Simulation summary

According to HSE06 with spin-orbit coupling, CdSc₂S₄ thiospinel (at the r2SCAN geometry) has a theoretical least direct gap of 1.94 eV. As measured, CdSc2S4 (Fd-3m) has a band gap of 2.3 eV (spinel). According to HSE06, CsGd2AgS4 [Cmcm] has a theoretical least direct gap of 2.37 eV and a theoretical band gap with spin-orbit coupling of 2.30 eV. According to HSE06, CsKCaF₄ [I4mm] has a theoretical least direct gap of 8.08 eV and a theoretical band gap with spin-orbit coupling of 8.03 eV. At the HSE06 level, KTlAg2Br6 [R3] shows a theoretical least direct gap of 1.28 eV, a theoretical band gap with spin-orbit coupling of 1.26 eV and a theoretical least direct gap with spin-orbit coupling of 1.27 eV. At the HSE06 level, GdDyCu₂O₂S₂ [P4mm] (remark: 4f levels left out) shows a theoretical least direct gap of 2.72 eV. According to HSE06, Sr3Te2Br2 [I213] has a theoretical least direct gap of 3.51 eV. At the HSE06 level, Mn₃TiO₆ [P1] shows a theoretical least direct gap of 1.58 eV. At the HSE06 level, AgHg₅O₆ [P1̄] shows a theoretical least direct gap of 1.53 eV and a theoretical band gap with spin-orbit coupling of 1.37 eV. According to HSE06, CaTeO3 [Pnma] has a theoretical least direct gap of 4.74 eV, a theoretical band gap with spin-orbit coupling of 4.67 eV and a theoretical least direct gap with spin-orbit coupling of 4.72 eV. According to HSE06, cotunnite-type SrH₂ [Pnma] has a theoretical least direct gap of 4.92 eV and a theoretical band gap with spin-orbit coupling of 4.15 eV. According to r2SCAN, BaPdPtO₆ [P312] has a theoretical least direct gap of 0.43 eV and a theoretical band gap with spin-orbit coupling of 0.00 eV. According to r²SCAN+rVV10, LiPb₂PaS₅ [Cmc2₁] has a theoretical least direct gap of 1.39 eV and a theoretical band gap with spin-orbit coupling of 1.16 eV.